Q: What does r2SCAN give for AgGeTeO₆ [C2/c, monoclinic] (evaluated at temperature T = 600 K)?
A: The median speed (heat carriers along the best direction) is 2.4 km/s and the median lifetime (heat carriers along the best direction) is 7.0 ps.